Calculated properties

Formula  Space group  System  Theory  Result
Bi2 Ni1 Pt1 Sc2  #6  -  r²SCAN  energy above hull (E_hull) 12 meV/atom; cohesive energy Ec 4.69 eV atom⁻¹; ρ 9.84 g/cm^3; SOC-corrected formation energy -0.815 eV atom⁻¹
Na3ScF6  P21/c  Ti substituting for Sc, 1 in 4  r2SCAN+D3(BJ)-ATM  substitution energy E_sub 2.39 eV